* ordered CdTe$_{0.75}$Se$_{0.25}$ in #25, substitutional neodymium on the cadmium site, site 1b at 0 0.5 0.04, in the growth that favours it most: r²SCAN+rVV10 with HSE06 band edges E$_{form}$ (E$_{F}$ at midgap) 1.08 eV
* CuSrSF in #129, missing strontium atom, in the growth that favours it most: r²SCAN with HSE06 band edges (remark: further charges may be stable) E$_{form}$ (E$_{F}$ at midgap) 0.07 eV